Au4RhSc in C2/m by r²SCAN -> volume-normalized absorption cross section of a small nanosphere in water (400–700 nm) 14 μm²/μm³, volume-normalized absorption cross section of a small nanosphere in water (700–1350 nm) 5.6 μm²/μm³
Cr4W5V in P4/mmm by r²SCAN -> volume-normalized absorption cross section of a small nanosphere in water (400–700 nm) 8.8 μm²/μm³, volume-normalized absorption cross section of a small nanosphere in water (700–1350 nm) 3.8 μm²/μm³
SnPdTi2 in P4/mmm by r²SCAN -> volume-normalized absorption cross section of a small nanosphere in water (400–700 nm) 18 μm²/μm³, volume-normalized absorption cross section of a small nanosphere in water (700–1350 nm) 5.8 μm²/μm³
SnInMg3 in P21/m by r²SCAN -> volume-normalized absorption cross section of a small nanosphere in water (400–700 nm) 5.9 μm²/μm³, volume-normalized absorption cross section of a small nanosphere in water (700–1350 nm) 1.7 μm²/μm³
SnNi4La2As3 in P-4m2 by r²SCAN -> volume-normalized absorption cross section of a small nanosphere in water (400–700 nm) 17 μm²/μm³, volume-normalized absorption cross section of a small nanosphere in water (700–1350 nm) 7.8 μm²/μm³
Mo3VZr2 in R-3m by r²SCAN -> volume-normalized absorption cross section of a small nanosphere in water (400–700 nm) 9.5 μm²/μm³, volume-normalized absorption cross section of a small nanosphere in water (700–1350 nm) 2.9 μm²/μm³
Zr3Au2Al7 in R-3m by r²SCAN -> volume-normalized absorption cross section of a small nanosphere in water (400–700 nm) 12 μm²/μm³, volume-normalized absorption cross section of a small nanosphere in water (700–1350 nm) 4.2 μm²/μm³
CaPd3B in Cmcm by r²SCAN -> volume-normalized absorption cross section of a small nanosphere in water (400–700 nm) 22 μm²/μm³, volume-normalized absorption cross section of a small nanosphere in water (700–1350 nm) 7.1 μm²/μm³
GaZn3Au4La2 in P-4m2 by r²SCAN -> volume-normalized absorption cross section of a small nanosphere in water (400–700 nm) 26 μm²/μm³, volume-normalized absorption cross section of a small nanosphere in water (700–1350 nm) 4.2 μm²/μm³
AlNi2Mg in Fm-3m by r²SCAN -> volume-normalized absorption cross section of a small nanosphere in water (400–700 nm) 24 μm²/μm³, volume-normalized absorption cross section of a small nanosphere in water (700–1350 nm) 7.5 μm²/μm³
In3Co2Ti3 in P-62m by r²SCAN -> volume-normalized absorption cross section of a small nanosphere in water (400–700 nm) 13 μm²/μm³, volume-normalized absorption cross section of a small nanosphere in water (700–1350 nm) 3.5 μm²/μm³
Ca2Au3Al4Ge2 in Cmmm by r²SCAN -> volume-normalized absorption cross section of a small nanosphere in water (400–700 nm) 19 μm²/μm³, volume-normalized absorption cross section of a small nanosphere in water (700–1350 nm) 7.4 μm²/μm³
GaNi7Si2 in I4/mmm by r²SCAN -> volume-normalized absorption cross section of a small nanosphere in water (400–700 nm) 21 μm²/μm³, volume-normalized absorption cross section of a small nanosphere in water (700–1350 nm) 3.9 μm²/μm³
Ni2CoLa in R-3m by r²SCAN -> volume-normalized absorption cross section of a small nanosphere in water (400–700 nm) 14 μm²/μm³, volume-normalized absorption cross section of a small nanosphere in water (700–1350 nm) 4.6 μm²/μm³
Zn5Mg12Ba2 in R-3m by r²SCAN -> volume-normalized absorption cross section of a small nanosphere in water (400–700 nm) 13 μm²/μm³, volume-normalized absorption cross section of a small nanosphere in water (700–1350 nm) 3.1 μm²/μm³
Hf2GeSb in P63/mmc by r²SCAN -> volume-normalized absorption cross section of a small nanosphere in water (400–700 nm) 11 μm²/μm³, volume-normalized absorption cross section of a small nanosphere in water (700–1350 nm) 6.7 μm²/μm³
AcTl3 in Pm-3m by r²SCAN -> volume-normalized absorption cross section of a small nanosphere in water (400–700 nm) 17 μm²/μm³, volume-normalized absorption cross section of a small nanosphere in water (700–1350 nm) 3.1 μm²/μm³
In2TeCl in Pmmn by r2SCAN+rVV10 -> volume-normalized absorption cross section of a small nanosphere in water (400–700 nm) 14 μm²/μm³, volume-normalized absorption cross section of a small nanosphere in water (700–1350 nm) 6.4 μm²/μm³
NiY2S in Cmcm by r²SCAN -> volume-normalized absorption cross section of a small nanosphere in water (400–700 nm) 29 μm²/μm³, volume-normalized absorption cross section of a small nanosphere in water (700–1350 nm) 6.7 μm²/μm³
ScNi2Al3 in P6/mmm by r²SCAN -> volume-normalized absorption cross section of a small nanosphere in water (400–700 nm) 19 μm²/μm³, volume-normalized absorption cross section of a small nanosphere in water (700–1350 nm) 7.3 μm²/μm³
GaTa5Si2 in I4/mcm by r²SCAN -> volume-normalized absorption cross section of a small nanosphere in water (400–700 nm) 13 μm²/μm³, volume-normalized absorption cross section of a small nanosphere in water (700–1350 nm) 4.7 μm²/μm³
AlEr2Si2 in Immm by r²SCAN -> volume-normalized absorption cross section of a small nanosphere in water (400–700 nm) 12 μm²/μm³, volume-normalized absorption cross section of a small nanosphere in water (700–1350 nm) 4.8 μm²/μm³
Al7Cu16Ho6 in Fm-3m by r²SCAN -> volume-normalized absorption cross section of a small nanosphere in water (400–700 nm) 22 μm²/μm³, volume-normalized absorption cross section of a small nanosphere in water (700–1350 nm) 4.1 μm²/μm³
Zn9Cu2Zr in P6/mmm by r²SCAN -> volume-normalized absorption cross section of a small nanosphere in water (400–700 nm) 8.9 μm²/μm³, volume-normalized absorption cross section of a small nanosphere in water (700–1350 nm) 3.9 μm²/μm³
In4ZnBa in Cmcm by r²SCAN -> volume-normalized absorption cross section of a small nanosphere in water (400–700 nm) 12 μm²/μm³, volume-normalized absorption cross section of a small nanosphere in water (700–1350 nm) 3.2 μm²/μm³
Au2CaBa2 in P4/mbm by r²SCAN -> volume-normalized absorption cross section of a small nanosphere in water (400–700 nm) 54 μm²/μm³, volume-normalized absorption cross section of a small nanosphere in water (700–1350 nm) 6.2 μm²/μm³
Al2GaAg4 in P3m1 by r²SCAN -> volume-normalized absorption cross section of a small nanosphere in water (400–700 nm) 9.9 μm²/μm³, volume-normalized absorption cross section of a small nanosphere in water (700–1350 nm) 3.0 μm²/μm³
La2Pt3AgSn4 in P-4m2 by r²SCAN -> volume-normalized absorption cross section of a small nanosphere in water (400–700 nm) 20 μm²/μm³, volume-normalized absorption cross section of a small nanosphere in water (700–1350 nm) 7.9 μm²/μm³
AuY2Si in Amm2 by r²SCAN -> volume-normalized absorption cross section of a small nanosphere in water (400–700 nm) 20 μm²/μm³, volume-normalized absorption cross section of a small nanosphere in water (700–1350 nm) 6.1 μm²/μm³
Zn5Ag3 in Cmmm by r²SCAN -> volume-normalized absorption cross section of a small nanosphere in water (400–700 nm) 13 μm²/μm³, volume-normalized absorption cross section of a small nanosphere in water (700–1350 nm) 3.2 μm²/μm³
ZnNiMg in I4mm by r²SCAN -> volume-normalized absorption cross section of a small nanosphere in water (400–700 nm) 15 μm²/μm³, volume-normalized absorption cross section of a small nanosphere in water (700–1350 nm) 6.7 μm²/μm³
In2Hf8C3N3 in P-3m1 by r²SCAN -> volume-normalized absorption cross section of a small nanosphere in water (400–700 nm) 17 μm²/μm³, volume-normalized absorption cross section of a small nanosphere in water (700–1350 nm) 5.2 μm²/μm³